First-principles data

formula; space group; method; relative volume increase over the lattice with all lithium extracted [%]; mean deinsertion voltage from the starting composition to the Li-free host [V]; binding energy averaged over all Li atoms in the crystal [eV/atom]; decomposition energy after full lithium extraction (negative if stable) [meV atom⁻¹]; energy above hull after full Li removal [meV atom⁻¹]
LiMn2F7; C2/c, #15; r2SCAN+U; 3.3; 5.36; 5.36; -9; -9